First-principles data

r²SCAN predicts that a (131)-oriented Sn3CuSr surface (No. 65) has an adsorption energy of whole NH3 in r2SCAN of -0.79 eV.
r²SCAN shifted to the HSE06 gap gives Pu3CaTl4O12 (No. 229) a refractive index at long wavelengths of 2.52, an electronic permittivity of 6.38, a refractive index at 589 nm of 3.61, an onset of direct absorption at 1 per μm of 2.08 eV, a computed onset above band gap of 0.11 eV and an onset of direct absorption at 10 per μm of 2.11 eV.
RPBE predicts that a (10-10)-oriented Ni12Ca2Si7 surface (No. 174) has an adsorption energy of whole N2 in RPBE of -0.17 eV.
r²SCAN predicts that CaNiPdSi2 (I-4m2) has a quadrupole coupling size (Ni) of 2.39 MHz, a highest NQR line (Ni) of 1.20 MHz, a field gradient Vzz (Pd) of 1.34 ×10²¹ V/m², a field gradient's asymmetry (Pd) of 0.00, a quadrupole coupling size (Pd) of 21.5 MHz and a highest NQR line (Pd) of 6.44 MHz.
GGA-PBEsol gives TaAs2 (C2/m) (+2.25% shear strain between [010] and [001]) a reflectance at 589 nm of 49.03 %, a refractive index at 589 nm of 4.835, an extinction coefficient at 589 nm of 1.975, a refractive index at 193 nm of 1.718 and an extinction coefficient at 193 nm of 2.720.
r²SCAN with HSE06 band edges gives V_Ge in Ba2GeO4 (No. 14) (remark: further charges may be stable) a zero phonon line (electron capture at charge 0) of 3.01 eV, a relaxation energy (electron capture at charge 0) of 3.03 eV, a mean phonon energy (electron capture at charge 0) of 38 meV, a lower bound on the Huang Rhys factor (electron capture at charge 0) of 80.6 and a classical barrier to nonradiative capture (electron capture at charge 0) of 0.00 eV.
r²SCAN+U gives Ti6CrO12 (No. 2) a shear modulus of 86.4 GPa, a Young's modulus of 228 GPa, a Poisson ratio of 0.32, a density of 4.60 g/cm³, a hydrostatic bulk modulus of 208 GPa and a universal anisotropy index of 0.74.
r²SCAN+rVV10 gives GaS on SbI3 a binding energy of 10.5 meV/Å², a spacing of 3.62 Å and an interface dipole of 0.00399 eV.
Boltzmann equation in PET-MAD, on a structure that the potential relaxed and DFT didn't gives KAgAl2S4 (Pbca) (temperature: 300) a share of the lattice thermal conductivity that is tunnelling between modes at 300 K by the Boltzmann equation in a learned potential of 61.34 %, a share of the heat-carrying phonons' scattering that is by four-phonon collisions at 300 K by the Boltzmann equation in a learned potential of 14.6 %, a free path beyond which half of the heat is carried at 300 K by the Boltzmann equation in a learned potential of 1.1 nm, a lattice thermal conductivity along a at 300 K by the Boltzmann equation in a learned potential of 0.68 W/(m K), a lattice thermal conductivity along b at 300 K by the Boltzmann equation in a learned potential of 0.48 W/(m K) and a lattice thermal conductivity along c at 300 K by the Boltzmann equation in a learned potential of 0.54 W/(m K).
HSE predicts that Ra3Bi2MgO9 (P-3m1) has a computed band gap of 0.5 eV.
r²SCAN+rVV10 gives C5H7Br2ClN2O (No. 14) a mean Bader charge (C) of 0.33 e, a mean Bader charge (H) of 0.43 e, a mean Bader charge (O) of -1.24 e, a mean Bader charge (N) of -1.34 e, a mean Bader charge (Br) of -0.01 e and a mean Bader charge (Cl) of -0.75 e.
SOGGA predicts that Bi4ZnMgSe8 (No. 160) has a hole mass (harmonic mean over directions) of 0.586 m_e.
r²SCAN+rVV10 with HSE06 band edges predicts that a Ta(110)/BAs(110) stack (remark: this method failed a lab check: a barrier's change between two metals on one substrate) has an electron barrier of 0.979 eV and a hole barrier of 0.775 eV.
r²SCAN with spin–orbit coupling gives mobile electrons in Al2CS (No. 122) a highest power factor over relaxation time (300 K) of 4.5 ×10¹⁰ W/(m K² s), a highest power factor over relaxation time (600 K) of 16 ×10¹⁰ W/(m K² s) and a highest power factor over relaxation time (900 K) of 31 ×10¹⁰ W/(m K² s).
r²SCAN gives Ac4Ce3LaN8 (No. 166) a resistivity times mean free path along worst axis of 39.2 ×10⁻¹⁶ Ω m² and a spin polarisation of current of -51 %.
r²SCAN+rVV10 gives Pu2ICl3 (No. 12) a sizes of spin moments (with spin-orbit coupling, Pu) of 5.16 μB and a net spin moment (with spin-orbit coupling) of 11.72 μB per formula unit.
r²SCAN gives NbCu2LaBa2O8 (No. 140) a shear modulus of 73.8 GPa, a Young's modulus of 187 GPa, a Poisson ratio of 0.27, a density of 6.67 g/cm³, a hydrostatic bulk modulus of 130 GPa and a universal anisotropy index of 0.37.
HSE predicts that MnMgSe2 (No. 33) has a computed least direct gap of 3.53 eV.
r²SCAN gives Cu2Ni15Ca2 (No. 166) an energy of formation of 0.0 eV/atom.
r²SCAN+rVV10 predicts that AgCeBaSe2S (No. 63) has a field gradient Vzz (Se) of 11.6 ×10²¹ V/m², a field gradient's asymmetry (Se) of 0.05, a field gradient Vzz (S) of -5.17 ×10²¹ V/m², a field gradient's asymmetry (S) of 0.93, a quadrupole coupling size (S) of 8.68 MHz and a highest NQR line (S) of 4.93 MHz.
PBE0 predicts that hcp Re (No. 194) has a bulk modulus of 410 GPa. Experimentally, it has a bulk modulus of 370 GPa.
r²SCAN gives Pd3NiZr3As4 (No. 6) a mean Bader basin volume (Zr) of 14.0 Å³, a mean Bader basin volume (Ni) of 13.6 Å³, a mean Bader basin volume (Pd) of 18.1 Å³ and a mean Bader basin volume (As) of 21.1 Å³.
r²SCAN gives paired Al-on-Cr and Cr-on-Al antisites in Al20Cr2La (No. 227) (charge: 0) an energy to exchange two nearby atoms of 1.59 eV.
r²SCAN gives SrPtAuGa2 (P4/nmm) a bulk modulus of 93 GPa.
r²SCAN+rVV10 gives B6As (No. 64) a density of 3.42 g/cm³, an energy above competing phases of -179 meV/atom and a cohesive energy of 6.05 eV/atom. Experiment gives B6As (rhombohedral, R-3m) a density of 3.58 g/cm³.
r²SCAN gives Cu2CaSiSe4 (No. 121) (remark: signs depend on the cell's orientation) a piezoelectric stress coefficient (e14) of -0.24 C/m² and a piezoelectric stress coefficient (e36) of -0.88 C/m².
r²SCAN+rVV10 gives ThCs2Br8 (No. 12) an electron mass within layers of 7.3 m_e, an electron density of states mass of 13 m_e, an effective density of conduction states at 300 K of 1.2e+21 per cm³, a distance to the next conduction band of 1.49 eV, a hole mass of 2.5 m_e and a hole mass within layers of 17 m_e.
r²SCAN predicts that NbAg7S6 (No. 1) has a nearest neighbours (Nb–S) of 2.28 Å and a nearest neighbours (Ag–S) of 2.48 Å.
sX-LDA predicts that ScAg3As2O7N (Cm) (far pair) (remark: doubtful: a hybrid seldom loses a moment, so this one has probably kept a false state from its start) has a computed widest gap near the Fermi level of 1.975 eV, a computed gap between filled and empty levels of 1.975 eV, a net spin moment of the cell of 0.000 μB and a largest spin moment on one atom of 0.724 μB.
r²SCAN gives Sn2PtBa (No. 166) a colour CIELAB (L*) of 68, a colour CIELAB (a*) of 3, a colour CIELAB (b*) of 1 and a colour CIELAB (C*) of 3.
GGA-PBEsol predicts that Pd7Mn (No. 166) has a bulk modulus of 194 GPa.
r²SCAN gives Sn2NiInPd (No. 156) a lowest optical phonon at the zone centre (negative if imaginary) of 60.47 cm⁻¹.